When NaCl-type tin selenide is calculated with DFT-PBEsol, the cell volume V is 209.3 Å³ and the number of formula units Z is 4.